Computed values

Within DFT-r2SCAN, cesium sodium hexacyanocobaltate(III) (space group P21/c, No. 14) (remark: without LO-TO splitting) is found to have a highest Γ-point phonon frequency of 2216 1/cm.